DFT results

Crystal; Space group; Case; Method; Density of states within about 0.4 eV of the Fermi energy [states/eV per atom]
Nb2W2S3Se5; Pm; arsenic on the selenium site (site 1 of 5), 1 in every 10 substituted; SCAN+rVV10; 0.427